{"compound": "Cu2In", "space_group": "C2/m, no. 12", "method": "MS-B86bl", "remark": "doubtful: it includes the strain energy of another functional's geometry", "ΔE relative to P63/mmc [meV/atom]": -12.35}